- CrHfO5 (P4/n): r2SCAN+rVV10 net moment 0.00 μB per atom
- TaNb$_3$Se$_8$ (Pm, No. 6): r2SCAN+rVV10 shifted to the HSE06 gap calculated onset above band gap 0.09 eV, onset of direct absorption at 10 per μm 0.76 eV, direct absorption at 589 nm 11 per μm, efficiency of an ideal solar cell 0.5 μm thick by direct absorption 18.9 %
- Sc$_3$IrB$_7$ (Cmcm, No. 63): r2SCAN calculated band gap 0.00 eV
- Cr$_2$IrC (R3m, No. 160): r2SCAN states at Fermi level with spin-orbit coupling 0.69 per eV per atom, cohesive energy with spin-orbit coupling 5.32 eV/atom
- RhCoNiAl$_3$ (P4mm, No. 99), Pt$_\text{Rh}$ center, 1 out of 4: PBEsol lattice constant a 2.900 Å, lattice constant c 8.685 Å, mean distance from the doped site to its 14 nearest neighbours 2.734 Å, change in volume per atom 0.691 %
- amorphous Ge$_{0.72}$La$_{0.05}$Te$_{0.23}$O$_{1.98}$: r2SCAN+rVV10 (remark: a learned potential made the glass) density 4.53 g/cm³
- Cu$_2$MgV$_2$O$_8$ (P2$_1$/c, No. 14): r2SCAN bulk modulus 101 GPa
- GaAs/ZnS0.625Se0.25Te0.125 on GaAs(110): HSE06+SOC (remark: this method failed a lab check: barrier for electrons) electron barrier from the first layer into the second 0.039 eV
- IrP4 (P21/c): r2SCAN interband ε2 (0.5 eV) 12, interband ε2 (0.75 eV) 13, interband ε2 (1 eV) 17, interband ε2 (1.25 eV) 7.9, interband ε2 (1.5 eV) 5.9, interband ε2 (2 eV) 8.2
- Nb$_2$Au (I4/mmm, No. 139): r2SCAN nearest neighbours (Au–Au) 2.81 Å, nearest neighbours (Nb–Nb) 2.81 Å
- Ir$_4$Pt (I4/m, No. 87): r2SCAN states at the Fermi level 0.99 per eV per atom
- CdZn2SeTe2 (P2), +1.2% uniaxial strain along [010]: HSE06 calculated smallest direct gap 1.176 eV, energy relative to the unstrained cell 0.761 meV/atom, uniaxial stress, positive in tension 0.788 GPa
- monoclinic gallium sesquioxide, Zr$_\text{Ga}$-In$_\text{Ga}$ complex: HSE06 net spin moment (charge +1) 0 μB
- In$_3$Ga$_4$Sn (Pmmn, No. 59): r2SCAN calculated band gap 0.00 eV
- half-Heusler YPdSb (F-43m): r2SCAN rms displacement along one axis at 298 K (Y) 0.077 Å, rms displacement along one axis at 298 K (Pd) 0.087 Å, rms displacement along one axis at 298 K (Sb) 0.075 Å
- potassium barium uranium sulfide (K₃Ba₂US₆) (C2/m), at 600 K: r2SCAN+rVV10 lattice thermal conductivity (a) 1.0 W/(m K), lattice thermal conductivity (b) 0.90 W/(m K), lattice thermal conductivity (c) 0.66 W/(m K)
- NbPd6Zn (P4/mmm): HISS calculated band gap 0.00 eV
- PbHf$_{0.25}$Ti$_{0.75}$O$_3$/LaAl$_{0.25}$Sc$_{0.75}$O$_3$ heterojunction, (001) orientation, at the in-plane lattice constant of LaAl$_{0.25}$Sc$_{0.75}$O$_3$: a dielectric-dependent hybrid+SOC hole barrier from the first layer into the second 0.929 eV, calculated first layer's gap 2.501 eV, calculated second layer's gap 6.285 eV
- LaRhGa2Si (Imm2): r2SCAN elastic constant (C11) 162 GPa, elastic constant (C12) 70.6 GPa, elastic constant (C13) 87.5 GPa, elastic constant (C22) 168 GPa, elastic constant (C23) 86.9 GPa, elastic constant (C33) 163 GPa
- W2NiB2 (Immm): r2SCAN mean Bader basin volume (W) 12.7 Å³, mean Bader basin volume (Ni) 9.8 Å³, mean Bader basin volume (B) 8.0 Å³
- U2Mo3Si4 (P21/c): r2SCAN electrons per atom (filled shells, Si 3p) 2.5, band centre from the Fermi level (filled shells, Si 3p) -3.47 eV
- natroxalate (sodium ethanedioate), temp. 300 K: r2SCAN lattice thermal conductivity within one 100 nm grain (c) 1.4 W/(m K)
- (100) RbVO$_2$(SeO$_4$)·3H$_2$O surface (P2$_1$, No. 4), top layer O (out of OSe), then H (out of OH), O (out of OH), O, Se (out of OSe) and H: r2SCAN surface energy 0.30 J/m²
- hexagonal yttrium sesquioxide (P$\bar{3}$m1, No. 164): r2SCAN energy of formation -3.82 eV per atom [experiment: Y2O3 (Ia-3): formation enthalpy -1906.7 kJ/mol]